Calculated properties

With r2SCAN, we obtain for MgSc3Zr2N6 (magnesium scandium zirconium nitride) (space group C2/m, no. 12) a partial DOS of Sc 3d states at E_F per eV and Sc atom of 0.22, a partial DOS of Zr 4d states at E_F per eV and Zr atom of 0.32 and a partial DOS of N 2p states at E_F per eV and N atom of 0.045.
Calculations on indium arsenide (110) covered by gallium antimonide (110) with r²SCAN+rVV10 yield a work of separation of 1.39 J m-2, a shortest interfacial contact distance of 2.45 Å and a dipole at the interface of 0.00 eV.
With r2SCAN, we obtain for TiCuP2 (titanium copper phosphide) (space group P4/nmm, no. 129) a nearest-neighbour bond length d(Cu–P) of 2.39 Å, a first-neighbor distance r(P–P) of 2.46 Å and a nearest-neighbour bond length d(Ti–P) of 2.56 Å.
With PBEsol, we obtain for the Ca-Hf-Zr-Ir compound Ca2Hf3ZrIr4 (space group C222, no. 21) a volume per atom of 21.6 A^3/atom.
With r²SCAN with spin–orbit coupling, we obtain for the Ba-Sr-Mg-Bi compound BaSrMgBi2 (space group Cmc21, no. 36) (remark: The undoped crystal's own electrons and holes change the coefficient by 10 μV/K or more up to 10¹⁹ per cm³ at 600 K and up to 10¹⁹ at 900 K, and the second set's often at heavier doping and lower temperature too. Those values, of which some even have their sign reversed, hang on the gap, and on giving electrons and holes the same relaxation time. r2SCAN usually makes a gap too narrow. HSE06 gives these bands a gap of 0.32 eV) an intrinsic electrical conductivity in the a direction divided by the relaxation time at 300 K of 0.0065 ×10¹⁸ per Ω m s, an intrinsic electrical conductivity in the a direction divided by the relaxation time at 600 K of 0.29 ×10¹⁸ per Ω m s, an intrinsic electrical conductivity in the a direction divided by the relaxation time at 900 K of 1.3 ×10¹⁸ per Ω m s, an intrinsic b-axis conductivity per unit relaxation time (σ_b/τ) at T = 300 K of 0.0027 ×10¹⁸ per Ω m s, an intrinsic b-axis conductivity per unit relaxation time (σ_b/τ) at T = 600 K of 0.10 ×10¹⁸ per Ω m s and an intrinsic b-axis conductivity per unit relaxation time (σ_b/τ) at T = 900 K of 0.44 ×10¹⁸ per Ω m s.
With HSE06, we obtain for Pt on Al's site in amorphous Al2O3 (remark: this method missed its lab check; a learned potential made the glass; often inside a band) a std. dev. over sites, vertical level vs. VBM, -2 → -3 of 0.35 eV.
Calculations on the Sc-Ru compound ScRu2 (space group Fd-3m, no. 227) with r2SCAN (remark: the magnetic order is undecided) yield a largest atom-resolved magnetic moment of 0.20 μB, a net magnetization of 0.07 T, a magnitude of the spin polarization at the Fermi level of 40 % and an energy gain of the FM state over the most stable alternative spin configuration of 3 meV per magnetic atom.
With r2SCAN, we obtain for La4Cu4O4SeS3 (space group P4mm, no. 99) a nearest-neighbour bond length d(La–O) of 2.36 Å, a nearest-neighbour bond length d(Cu–S) of 2.40 Å and a nearest-neighbour bond length d(Cu–Se) of 2.54 Å.
With r2SCAN, we obtain for Ga2Se2S (space group Cc, no. 9) a bulk modulus K of 34 GPa.
Calculations on holes in Ga7Te10 (space group R32) with r²SCAN with spin–orbit coupling (remark: The undoped crystal's own electrons and holes change the coefficient by 10 μV/K or more up to 10¹⁹ per cm³ at 900 K, and the second set's often at heavier doping and lower temperature too. Those values hang on the gap, and on giving electrons and holes the same relaxation time. r2SCAN usually makes a gap too narrow. In the DFT code and without spin-orbit coupling, HSE06 gives these bands a gap of 1.58 eV) yield a 600 K Seebeck coefficient when doped to 1e+18 carriers per cubic centimeter of 645 μV/K, a 600 K Seebeck coefficient when doped to 1e+19 carriers per cubic centimeter of 448 μV/K, a 600 K Seebeck coefficient when doped to 1e+20 carriers per cubic centimeter of 249 μV/K and a 600 K Seebeck coefficient when doped to 1e+21 carriers per cubic centimeter of 51 μV/K.
Calculations on Tl3SnCl7 (space group Cm) with r²SCAN+rVV10 yield an exfoliation energy E_exf with the layer frozen at its bulk geometry of 35.5 meV Å⁻², a stacking period per layer in the parent crystal of 6.89 Å and a shortest distance between atoms in adjacent layers of 3.33 Å.
With r²SCAN+rVV10, we obtain for Rb2AgMnS4 (rubidium silver manganese sulfide) (space group Fddd, no. 70) an average Bader volume per Rb atom of 28.8 Å³, an average Bader volume per Ag atom of 21.0 Å³, an average Bader volume per Mn atom of 10.2 Å³ and an average Bader volume per S atom of 31.5 Å³.
With r2SCAN, we obtain for hexagonal lithium peroxide (space group P63/mmc, no. 194) (+1% biaxial strain in the (11-20) plane) a lowest Γ-point phonon frequency excluding acoustic modes (imaginary reported as negative) of 127.2 cm^-1, an average high-frequency dielectric constant of 2.862 and a long-wavelength index of refraction (isotropic average) of 1.692.
Calculations on CaRh2GaSi (calcium rhodium gallium silicide) (space group I4mm, no. 107) (at 15 GPa) with optB88-vdW yield a volume per atom of 16.0 A^3/atom.
Calculations on the Ba-Au-In compound BaAuIn4 (space group Cmcm, no. 63) with r2SCAN yield an average Bader volume per Ba atom of 27.2 Å³, an average Bader volume per Au atom of 27.1 Å³ and an average Bader volume per In atom of 26.8 Å³.
Calculations on C15 SrPt2 with r2SCAN yield a Sr phonon band center of 126 cm^-1 and a Pt phonon band center of 104 cm^-1.
Calculations on lanthanum fluoride molybdate (space group C2/m, no. 12) with r2SCAN yield a single-crystal elastic constant C46 of -0.1 GPa.
With PBEsol, we obtain for Hf2Mn6B (hafnium manganese boride) (space group Fm-3m, no. 225) a net magnetic moment μ of 1.17 μB/atom.
Calculations on Sc2Pd3Si5 (space group Ibam) with r2SCAN yield a real part of the dielectric function at 633 nm of 1.5 and an absorptive part ε_2 of the complex permittivity for 633 nm light of 21.
Calculations on the Zr-Fe-Ag compound ZrFe4Ag (space group F-43m, no. 216) with r2SCAN yield a partial DOS of Zr 4d states at E_F per eV and Zr atom of 0.43, a partial DOS of Fe 3d states at E_F per eV and Fe atom of 0.21 and a partial DOS of Ag 4d states at E_F per eV and Ag atom of 0.029.
Calculations on Ba2NiPt4Sb3 (space group P-4m2) with r2SCAN yield a principal component of the electric field gradient at the barium site of 1.82 ×10²¹ V/m², an asymmetry parameter η of the Ba EFG tensor of 0.80, a modulus of the barium nuclear quadrupole coupling e²Qq/h of 10.4 MHz, a highest ν_NQR(Ba) of 5.72 MHz and a principal component of the electric field gradient at the nickel site of 3.36 ×10²¹ V/m².
With r²SCAN with spin–orbit coupling, we obtain for holes in Mg2InSbO6 (space group R3) a 600 K Seebeck coefficient when doped to 1e+18 carriers per cubic centimeter of 847 μV/K, a 600 K Seebeck coefficient when doped to 1e+19 carriers per cubic centimeter of 649 μV/K, a 600 K Seebeck coefficient when doped to 1e+20 carriers per cubic centimeter of 450 μV/K and a 600 K Seebeck coefficient when doped to 1e+21 carriers per cubic centimeter of 252 μV/K.
With r²SCAN+rVV10, we obtain for InGa2UCl8 (indium gallium uranium chloride) (space group P2/m, no. 10) a modulus of the U atomic spin moment with SO coupling of 1.02 μB.
Calculations on holes in LaV3O9 (lanthanum vanadium oxide) (space group C2221, no. 20) with HSE06 with spin–orbit coupling yield a 900 K Seebeck coefficient when doped to 1e+18 carriers per cubic centimeter of 781 μV/K, a 900 K Seebeck coefficient when doped to 1e+19 carriers per cubic centimeter of 583 μV/K, a 900 K Seebeck coefficient when doped to 1e+20 carriers per cubic centimeter of 384 μV/K and a 900 K Seebeck coefficient when doped to 1e+21 carriers per cubic centimeter of 182 μV/K.
With r2SCAN, we obtain for the Ni-Zr-Sn compound Ni2ZrSn (space group Fm-3m, no. 225) a bulk modulus K of 162 GPa.
Calculations on P4/mmm CoPt(100) on F-43m CdTe(110) with r²SCAN+rVV10 (remark: this method failed a lab check: work of separation) yield a work of separation of 1.88 J m-2.
Calculations on the Zr-Rh-Zn compound Zr6Rh5Zn (space group Immm, no. 71) with r2SCAN yield a λ_dip (reflectance) of 440 nm and a R at the reflectance dip of 39 %.
Calculations on Ir2InGa2 (space group P4/nmm) with r2SCAN yield a crystal density of 12.38 g/cm^3, a signed distance to the hull of all other phases (positive above) of 170 meV/atom, an E_coh of 4.71 eV per atom and a N(E_F) of 0.46 per eV per atom.
Calculations on CeBi2Cu2O4S2 (space group I4/mmm, no. 139) with r2SCAN yield an average Bader charge of Ce of 2.37 e, an average Bader charge of Bi of 1.85 e, an average Bader charge of Cu of 0.50 e, an average Bader charge of O of -1.26 e and an average Bader charge of S of -1.02 e.
Calculations on the Sc-Zr-Zn compound Sc2ZrZn (space group P4mm, no. 99) with PBEsol yield a lowest Γ-point phonon frequency excluding acoustic modes (imaginary reported as negative) of 111.2 cm^-1, a ρ_ph(300 K) in the ab plane of 89.31 μΩ-cm, a c-axis ρ_e-ph at 300 K of 116.9 μΩ-cm, a λ_e-ph of 0.623 and an electronic mean free path ℓ at 300 K of 1.702 nm.
With TPSS, we obtain for the Ni-Cu-Sn-Bi compound Ni2Cu4SnBi7 (space group Pm, no. 6) an electronic density of states near the Fermi level (within about 0.4 eV) of 0.444 states/eV per atom.
With r2SCAN, we obtain for Ba(BF4)F (space group Pmn21) (remark: has imaginary modes) an ω_max of 1246 cm^-1 and a maximum ω_LO(Γ) of 1246 cm^-1.